HSE06 run on HgRu(SO₄)₂ [P1̄] finished: largest absolute integrated magnetization in any Ru atomic sphere = 0.65 μB, largest absolute integrated magnetization in any Hg atomic sphere = 0.40 μB
HSE06 run on CoTcO₄Br [P1̄] finished: largest absolute integrated magnetization in any Co atomic sphere = 2.57 μB
HSE06 run on Ni₂PuO₆ [Pnnm] finished: largest absolute integrated magnetization in any Pu atomic sphere = 1.54 μB, largest absolute integrated magnetization in any Ni atomic sphere = 1.42 μB, largest absolute integrated magnetization in any O atomic sphere = 0.16 μB
HSE06 run on Cs4NaCe3Te8 [R-3m] finished: largest absolute integrated magnetization in any Ce atomic sphere = 1.01 μB, largest absolute integrated magnetization in any Te atomic sphere = 0.21 μB